DFT results

| Compound | Space group | Method | Result |
|---|---|---|---|
| Co₂Y₂GeSiC | Cm | r2SCAN | conventional cell volume 219.1 Å³; number of formula units Z 2 |
| cubic perovskite IrSrO₃ | - | r2SCAN | conventional cell volume 62.10 Å³; number of atoms in the cell 5 |
| Mn₂Rb₃F₇ | I4/mmm | r2SCAN+U+rVV10 | conventional cell volume (Z = 2) 393.8 Å³; volume per atom 16.41 Å³ |
| BaRhAsO6 | P312 | HISS | conventional cell volume (Z = 1) 125.3 Å³ |
| Mg₃CaGe₂ | C2/m | r2SCAN | conventional cell volume 799.9 Å³; number of formula units Z 6; volume per atom 22.22 Å³ |
| chromium tetraphosphide (CrP₄) | C2/c | PBE | conventional cell volume 300.0 Å³; number of atoms in the cell 20 |
| TlCr₂ | I4/mmm | optB86b-vdW | conventional cell volume (6 atoms) 89.45 Å³ |
| In₄GeAs₂Te | I-42m | r2SCAN+rVV10 | conventional cell volume (Z = 2) 481.0 Å³; volume per atom 30.06 Å³ |
| rock-salt scandium nitride | - | PBEsol | conventional cell volume 89.08 Å³; number of formula units Z 4 |
| Ta2S5 | C2/m | vdW-DF-cx | conventional cell volume (14 atoms) 274.2 Å³; volume per atom 19.59 Å³ |
| Al₄FeMn₃ | P4/mmm | PBEsol | conventional cell volume (8 atoms) 97.75 Å³ |
| ZrOI₂ | Immm | r2SCAN+rVV10 | conventional cell volume (8 atoms) 236.4 Å³ |